Calculated properties

* Ce5ThN6 [C2/m]: r2SCAN magnetic moment per formula unit 3.83 μB
* GaCuMn [#194]: PBEsol (remark: other calculations of this phase find no net moment) magnetic moment per formula unit 2.84 μB